V12Fe5B2 (space group Cmmm), element: B, hole: whole / r2SCAN, with a whole hole (remark: may be 1 to 2 eV off in a magnet with no gap) / first-inflection energy of the boron K absorption edge with a full 1s core hole: 187.6 eV / full-core-hole first-peak position in B 1s XAS: 193.4 eV / position of the boron K-edge absorption maximum in the full core-hole (FCH) approximation: 193.4 eV